DFT results

r2SCAN+rVV10 run on S5TaY2 (space group P-1) finished: unit cell volume (80 atoms) = 1886 Å³
HSE06 run on Ba2CdSb2 (space group Cmc2_1) finished: cell volume (Z = 4) = 767.6 Å³
PBE run on Co3GeIrSi3 (space group R3) finished: unit-cell volume (hexagonal axes) = 288.7 Å³, number of atoms in the cell = 24, volume per atom = 12.03 Å³
PBEsol run on BeS2Zn (space group P3m1) finished: unit cell volume (4 atoms) = 66.74 Å³, volume per atom = 16.69 Å³
r2SCAN+D3(BJ) run on PSbTe3 (space group C2/m) finished: unit cell volume (Z = 4) = 608.5 Å³
r2SCAN run on As7BiGa8 (space group F-43m) finished: cell volume V = 1524 Å³, number of atoms in the cell = 64
r2SCAN+rVV10 run on Y5BiSe5 (space group C2/m) finished: unit cell volume (Z = 2) = 596.0 Å³
r2SCAN+rVV10 run on O7TiY2 (space group C2/m) finished: volume of the conventional unit cell = 533.6 Å³, number of formula units Z = 4
PBEsol run on Ge6La3Pd20 (space group Fm-3m) finished: cell volume (116 atoms) = 1923 Å³
PBEsol run on GeSc2Se4 (space group Fd-3m) finished: unit-cell volume = 1399 Å³, number of formula units Z = 8
SevenNet-0 (machine-learned potential) run on InLiMn2O4 (space group Pmm2) finished: volume of the unit cell (8 atoms) = 90.29 Å³
r2SCAN run on LuN2Zr2 (space group R-3m) finished: conventional cell volume (hexagonal axes) = 225.4 Å³, number of formula units Z = 3
r2SCAN+rVV10 run on C15H9NO4 (space group P-1) finished: unit cell volume = 559.1 Å³, number of atoms in the cell = 58
SevenNet-l3i5 (machine-learned potential) run on Hf2ZrSnO8 (space group R3m) finished: cell volume (hexagonal axes) = 401.8 Å³, number of formula units Z = 3
TPSS run on wurtzite AlSb finished: cell volume V = 119.6 Å³, number of atoms in the cell = 4, volume per atom = 29.90 Å³
rVV10 run on CrF6InSn (space group P3) finished: unit-cell volume (Z = 1) = 144.3 Å³
r2SCAN run on Al8Cu4Lu (space group I4/mmm) finished: unit cell volume = 384.0 Å³, number of atoms in the cell = 26, volume per atom = 14.77 Å³
r2SCANh run on La24BiGa7O48 (space group Cm) finished: unit-cell volume = 2547 Å³, number of formula units Z = 2, volume per atom = 15.92 Å³
r2SCAN run on B2La3N3Ni2 (space group I4/mmm) finished: unit cell volume = 281.2 Å³, number of atoms in the cell = 20
PBEsol run on α-GaO4P (space group P3_121) finished: unit cell volume (Z = 3) = 233.1 Å³
PBE+U run on Ba2CrO6V (space group Fm-3m) finished: unit cell volume (40 atoms) = 508.0 Å³
MACE-MPA-0 (machine-learned potential) run on InScO3 (space group R3c) finished: unit cell volume (hexagonal axes, Z = 6) = 378.7 Å³, volume per atom = 12.62 Å³
rSCAN run on CaF2-type NiSi2 finished: volume of the unit cell (Z = 4) = 156.1 Å³, volume per atom = 13.01 Å³
PBEsol run on AsNa (space group P4/mmm) finished: volume of the conventional unit cell = 40.07 Å³, number of atoms in the cell = 2